Calculations on RuNb2O6 (space group Pbcn) with PET-MAD, harmonic, at constant volume, on a structure that the potential relaxed and DFT didn't yield a lattice specific heat C_v at 298 K (harmonic phonons, ML potential) of 171.9 J/(mol K).